r2SCAN+rVV10 predicts that ML PdSe₂ supported on Ir(100) (remark: the sheet didn't stay whole) has an unrelaxed work of adhesion of 4.224 J m-2, an interface distance d of 1.935 Å, a contact work function of 5.743 eV and a shift of the vacuum level caused by the 2D overlayer of -0.462 eV. r2SCAN with HSE06 band edges gives a hydrogen vacancy defect in Ba(OH)Br (barium hydroxybromide) [Pnma, No. 62] a ZPL (e⁻ capture at q = 0) of 3.54 eV, a Franck–Condon relaxation energy on electron trapping by the 0 charge state of 1.35 eV, a mean energy of the phonons coupled to electron capture by a center of charge 0 of 22 meV, a lower-bound estimate of the Huang–Rhys parameter S for electron trapping in charge state 0 of 62.9, a classical barrier for electron capture by multiphonon emission at a center of charge 0 of 0.88 eV and a PL peak position for radiative electron capture by the 0 charge state of 2.18 eV. GW (G0W0@r2SCAN) gives C₁₈H₁₄O₂Se₂ [P-1, No. 2] a theoretical bandgap energy of 2.07 eV. r²SCAN predicts that MoNi₁₄Cu [P4/mmm, No. 123] has a saturation magnetic polarisation Js of 0.50 T and a spin polarization at EF of -70 %.